Sr4ZnTl (space group P4/mmm) | r2SCAN+SOC | unit cell volume: 233.4 Å³ | number of atoms in the cell: 6 | volume per atom: 38.90 Å³
TlAgCdSe2 (space group P21/m) | r2SCAN+rVV10 | unit cell volume (Z = 2): 264.5 Å³
Lu2AsO2 (space group I4/mmm) | PBEsol | cell volume: 166.4 Å³ | number of formula units Z: 2
CaHfZrIr2 (space group I-4m2) | BEEF-vdW | cell volume V: 226.6 Å³ | number of atoms in the cell: 10
GaZn2Ge (space group R3m) | LDA | cell volume (hexagonal axes): 205.0 Å³ | number of formula units Z: 3 | volume per atom: 17.08 Å³
SrCaPb4Sn2Te8 (space group I4/mmm) | PBEsol | unit cell volume: 1058 Å³ | number of formula units Z: 2
BaCuGaP2 (space group I-4m2) | SevenNet-0 (machine-learned potential) | cell volume V (10 atoms): 210.1 Å³ | volume per atom: 21.01 Å³
SnBiSbTe4 (space group P2/m) | rVV10 | cell volume (14 atoms): 487.6 Å³